| Crystal | Symmetry | System | Theory | Result |
|---|---|---|---|---|
| KInO2 (potassium indium oxide) | R-3m, no. 166 | - | r²SCAN with independent particles and HSE06's gap, at 589 nm | optical birefringence at λ = 589 nm (provided ħω is below the direct bandgap) 0.075; refractive index at 589 nm (for photon energies below the direct gap) 1.89 |
| V-W-Ru compound VWRu | - | (100) film, thickness t ≈ 8 Å | vdW-DF3-opt2 | electron work function 4.27 eV |
| ordered Sn0.5Ge0.5Se2 | C2, no. 5 | -1% [100] uniaxial strain | HSE06 hybrid DFT | calculated VBM–CBM gap 2.45 eV |
| Mg-Ag-In compound Mg5AgIn8 | I-4, no. 82 | - | r2SCAN meta-GGA | 400–700 nm absorption cross section per volume of a sphere in water in the small-particle limit 6.4 μm²/μm³; 700–1350 nm absorption cross section per volume of a sphere in water in the small-particle limit 1.7 μm²/μm³ |